Within HSE06, Ga6Al2As5Sb3 (R3m) (on the lattice of Ga6Al2P5Sb3) is found to have a calculated bandgap energy of 0.6 eV.